Computed values

SSe<sub>5</sub>VZr<sub>2</sub> (space group No. 8) by DFT (LDA) (remark: doubtful: it includes the strain energy of another functional's geometry) => mixing energy relative to VZr<sub>2</sub>S<sub>6</sub> and VZr<sub>2</sub>Se<sub>6</sub> in the P-31m structure 0.813 meV per atom